Computed values

When Fr2PdAs2 (Cmcm, #63) is calculated with r2SCAN+rVV10, the volume of the conventional unit cell (20 atoms) is 693.2 Å³ and the volume per atom is 34.66 Å³.
We ran DFT-PBEsol on CaSnH (P4/nmm, #129) and found that its volume of the conventional unit cell is 117.4 Å³ and its number of formula units Z is 2.
We ran r2SCAN+rVV10 on KLiMgSiS4 (Pca21) and found that its volume of the conventional unit cell (64 atoms) is 1410 Å³ and its volume per atom is 22.03 Å³.
When BaVBi2 (I4/mmm, #139) is calculated with SevenNet-l3i5 (machine-learned potential), the volume of the conventional unit cell (16 atoms) is 531.5 Å³.
When LiScS2 (R-3m, #166) is calculated with DFT-r2SCAN, the volume of the conventional unit cell (hexagonal axes, 12 atoms) is 215.9 Å³.
We ran PET-MAD-S 1.6 (machine-learned potential) on cubic GeTe (Fm-3m, #225) and found that its volume of the conventional unit cell is 213.1 Å³ and its number of atoms in the cell is 8.
When InAlSn4C2 (P-6m2) is calculated with SevenNet-0 (machine-learned potential), the volume of the conventional unit cell is 170.9 Å³ and the number of formula units Z is 1.
We ran DFT-PBEsol on CoH (Fm-3m, #225) and found that its volume of the conventional unit cell is 48.72 Å³ and its number of formula units Z is 4.